First-principles data

1. K4Li3Be3(BF4)F12 in #161: GGA-PBEsol total magnetic moment per formula unit 0.00 μB